Simulation summary

According to DFT-r2SCAN, Ca4AsPF2 in Pmm2 (remark: doubtful) has a total (electronic + ionic) dielectric constant of 13.2. At the r2SCAN+rVV10 level, R-3c LaAlO<sub>3</sub> (10-14)/P4<sub>1</sub>2<sub>1</sub>2 MgAs<sub>4</sub> (103) shows an ideal work of separation (W<sub>sep</sub>) of 0.956 J m⁻², a shortest nearest-neighbour distance across the interface of 1.82 angstrom and an interface dipole Δ of -1.04 eV.